First-principles data

Q: What does r2SCAN give for SrCoAl$_2$ (Cmcm)?
A: The ⟨V$_{Bader}$⟩(Sr) is 20.5 Å³, the ⟨V$_{Bader}$⟩(Co) is 29.6 Å³ and the ⟨V$_{Bader}$⟩(Al) is 16.8 Å³.

Task: estimate the r2SCAN result for Ba$_3$ScNb$_2$O$_9$ (P-3m1) (remark: metallic, and in good metals electrons carry most of the heat).
Answer: Pugh's ductility index (B/G) 1.69, speed of sound (longitudinal) 6.89 km s⁻¹, S-wave velocity V$_S$ 3.96 km s⁻¹, Debye-averaged speed of sound 4.40 km s⁻¹, Debye temperature θ$_D$ 545 K and minimum lattice thermal conductivity 1.4 W m-1 K-1

Task: estimate the r2SCAN+U result for Sr3Ru4O16 (P-4).
Answer: ΔH$_f$ -1.41 eV per atom

Task: estimate the r2SCAN result for MgZnAl$_6$ (Amm2).
Answer: stiffness coefficient c$_{44}$ 39.5 GPa, stiffness coefficient c$_{55}$ 43.9 GPa and stiffness coefficient c$_{66}$ 41.9 GPa

Q: What does r2SCAN + SOC give for n-type carriers in Mg$_2$CdTeSe$_2$ (Cmc2$_1$)?
A: The thermopower at 900 K for a doping level of 1e+18 cm⁻³ is -427 uV/K, the thermopower at 900 K for a doping level of 1e+19 cm⁻³ is -236 uV/K and the thermopower at 900 K for a doping level of 1e+20 cm⁻³ is -87 uV/K.

Task: estimate the r2SCAN + SOC result for VSeI (I-4m2).
Answer: orbital moment μ$_L$ of V for spins parallel to the a axis -0.005 μ_B and orbital moment μ$_L$ of I for spins parallel to the a axis 0.000 μ_B

Task: estimate the r2SCAN+rVV10 result for melt-quenched amorphous 62.6In$_2$O$_3$–37.4ZnO (mol%) (remark: a learned potential made the glass; this method failed its lab check; its conductivities tend to be low).
Answer: vibrational thermal conductivity at 600 K in the Allen–Feldman model 0.891 W m-1 K-1

Q: What does r2SCAN+U give for BaGdCo$_2$O$_5$ (P4/mmm) (remark: metallic, and in good metals electrons carry most of the heat)?
A: The Pugh's ductility index (B/G) is 2.09, the speed of sound (longitudinal) is 5.69 km s⁻¹, the S-wave velocity V$_S$ is 3.07 km s⁻¹, the Debye-averaged speed of sound is 3.43 km s⁻¹, the Debye temperature θ$_D$ is 437 K and the minimum lattice thermal conductivity is 1.2 W m-1 K-1.

Task: estimate the r2SCAN + SOC result for n-type carriers in RbCaH$_3$ (rubidium calcium hydride) (Pm-3m).
Answer: thermopower at 900 K for a doping level of 1e+18 cm⁻³ -650 uV/K, thermopower at 900 K for a doping level of 1e+19 cm⁻³ -452 uV/K, thermopower at 900 K for a doping level of 1e+20 cm⁻³ -258 uV/K and thermopower at 900 K for a doping level of 1e+21 cm⁻³ -97 uV/K

Q: What does r2SCAN give for Ni$_3$Cu$_3$Al$_2$ (Pmmm)?
A: The computed band gap is 0.00 eV.

Task: estimate the r2SCAN result for S substituting for Te in PdTe2 (P-3m1) (1 in 36) (remark: doubtful: the k-mesh, or the interpolation on it, may be too coarse).
Answer: a 4.063 Å and c 5.206 Å

Q: What does r2SCAN+rVV10 shifted to the HSE06 gap give for Ag2Ga2TeSe3 (C2)?
A: The computed absorption onset energy minus bandgap is 0.16 eV, the photon energy at which the direct absorption coefficient reaches 10 μm⁻¹ is 2.64 eV, the α$_{direct}$ at λ = 589 nm is 5.1 per μm and the η$_{max}$ of an ideal 0.5 μm thick solar cell (direct transitions only) is 28.8 %.

Task: estimate the HSE06 + SOC result for n-type carriers in GaAlTe$_2$ (P-6m2).
Answer: maximum power factor per unit relaxation time (PF/τ) at 300 K 9.8 ×10¹⁰ W/(m K² s), maximum power factor per unit relaxation time (PF/τ) at 600 K 23 ×10¹⁰ W/(m K² s) and maximum power factor per unit relaxation time (PF/τ) at 900 K 48 ×10¹⁰ W/(m K² s)

Q: What does HSE06 give for U$_3$Pd$_3$Sb$_4$ (I-43d)?
A: The computed band gap is 0.99 eV.

Task: estimate the r2SCAN result for Sn$_5$GePb$_4$ (Cm).
Answer: density of electronic states g(E) within roughly 0.2 eV on either side of the Fermi level 0.145 states/eV per atom

Task: estimate the r2SCAN+U result for NaMnAm$_3$Ti$_3$O$_{12}$ (P1).
Answer: ΔH$_f$ -3.12 eV per atom

Q: What does HSE06 give for ZnMnO(PO$_4$) (C2/c)?
A: The computed band gap is 2.77 eV.

Q: What does r2SCAN give for the (110) surface of SiO2 (C2221) (ending in O over Si)?
A: The E$_{SS}$ − E$_V$ (filled surface states) is 2.81 eV, the empty surface state depth below E$_C$ is 1.15 eV and the azimuthally averaged tensile surface stress is 0.6 N/m.

Q: What does r2SCAN give for a copper substitutional on silicon in melt-quenched amorphous Si$_{40}$N$_{40}$O$_{20}$ (mean of the individual site values) (remark: the same calculation in HSE06 failed its lab check in oxides; a learned potential made the glass)?
A: The (0/−) level relative to the valence band maximum is 0.43 eV and the (−/2−) level relative to the valence band maximum is 1.76 eV.

Task: estimate the r2SCAN+rVV10 result for Cs$_3$Tm$_3$PuS$_8$ (R-3m) (remark: 4f levels left out).
Answer: energy above the hull (EAH) 5 meV atom⁻¹, ρ 5.28 g/cc and net magnetisation without the 4f contribution 4 μB per formula unit

Q: What does r2SCAN + SOC give for MgZn$_3$O$_4$ (Cm)?
A: The spin splitting of the valence band is 0.00 meV and the conduction-band spin splitting is 0.00 meV.

Q: What does HSE06 give for CuCoOS (P21/m)?
A: The computed E$_g$ (direct) is 0.43 eV.

Q: What does r2SCAN+rVV10 with HSE06 band edges give for a tellurium-site vacancy in BiGaTe (Cm) (2a (0.78, 0, 0.21))?
A: The zero-phonon energy for hole capture at a centre of charge -1 is 0.84 eV, the relaxation energy for hole capture in charge state -1 is 0.16 eV, the mean phonon energy ħω for hole capture at q = -1 is 15 meV, the Huang–Rhys factor S (lower bound, hole capture, q = -1) is 11.1, the classical nonradiative hole-trapping barrier (defect charge -1 before capture) is 0.71 eV and the emission peak energy for radiative hole capture in charge state -1 is 0.68 eV.

Task: estimate the r2SCAN+rVV10 result for melt-quenched amorphous 68.4SnO$_2$–26.3SiO$_2$–5.3In$_2$O$_3$ (mol%) (remark: a learned potential made the glass).
Answer: Born effective charge averaged over In atoms 3.35 e, Born effective charge averaged over O atoms -1.96 e, Born effective charge averaged over Si atoms 3.40 e and Born effective charge averaged over Sn atoms 4.05 e